crystal & space group & method & remark & result \\
\hline
MnFePtNi & P4mm, tetragonal & DFT (r2SCAN) & another spin order may be lower & magnetic moment 8.21 μB/formula unit \\
MgHg & Pm-3m & DFT-PBE & - & total spin moment per formula unit 0.00 μB \\
EuMnSb$_2$ & I4/mmm, tetragonal & PW91 & not the ground state & net magnetic moment per formula unit 10.49 μB \\
HgZn$_2$Te$_3$ & Imm2, orthorhombic & r²SCAN+rVV10 & - & net moment per formula unit 0.00 μB \\
ZnCrF6 & R-3 & vdW-DF-cx & - & net magnetic moment 2.0 μB/formula unit \\
NaBiP$_2$Se$_6$ & Pc, monoclinic & DFT (r2SCAN) & - & net moment 0.00 μB/formula unit \\
La4GeS2 & Cmcm & DFT (r2SCAN) & the magnetic order is undecided & net magnetic moment 0.80 μB/formula unit \\
Cu$_3$Co & Imm2, orthorhombic & WC & another spin order may be lower & magnetic moment 1.39 μB/formula unit \\